First-principles data

Zn4S2SeTe (Amm2)
functional: PBEsol+D3(BJ)
bulk modulus B: 79 GPa

Ti4Nb4Zn (I4/mmm, tetragonal)
functional: r2SCAN
bulk modulus B: 140 GPa

Ca2NbIr4Ge3 (P-4m2, tetragonal)
functional: r2SCAN
bulk modulus B: 147 GPa

Y2Fe5Ni3B2 (P6mm, hexagonal)
functional: r2SCAN
bulk modulus B: 152 GPa